We ran r²SCAN on Ba3Pd4Zn7 (space group C2/m) and found that its unit cell volume (Z = 2) is 616.6 Å³. When MoAg6 (space group Fm-3m) is calculated with MACE-MPA-0 (machine-learned potential), the unit cell volume is 549.5 Å³ and the number of formula units Z is 4.